DFT results

Task: estimate the HSE06 result for orthorhombic RbMnUSe3 (space group Cmcm).
Answer: calculated minimum direct energy gap 0.67 eV